Simulation summary

With r²SCAN with HSE06 band edges, we obtain for a native Sc interstitial (Sc_i) in wolframite-type scandium orthotantalate in P2/c, monoclinic a unpaired electrons (charge +3) of 0.00, a unpaired electrons (charge +2) of 1, a unpaired electrons (charge +1) of 0.00, a unpaired electrons (charge 0) of 1 and a unpaired electrons (charge -1) of 0.00.